formula & space group & functional & remark & result \\
\hline
Ta2VMn3 & P63/mmc & r2SCAN & - & sizes of spin moments (with spin-orbit coupling, V) 1.09 μB; sizes of spin moments (with spin-orbit coupling, Mn) 2.41 μB \\
bilayer V₂CS₂ & - & r2SCAN+rVV10 & this method failed a lab check: work of separation & work of separation 0.404 J/m² \\